DFT results

| formula | space group | theory | computed least direct gap [eV] |
|---|---|---|---|
| GaY$_{2}$LaO$_{6}$ | No. 4 | HSE | 6.29 |